Simulation summary

r2SCAN+rVV10 predicts that C2H6N4S (P-1) has a m_e* of 4.90 m_0.

r2SCAN+U gives Zr15VO32 (P1) a m_e* of 38.00 m_0.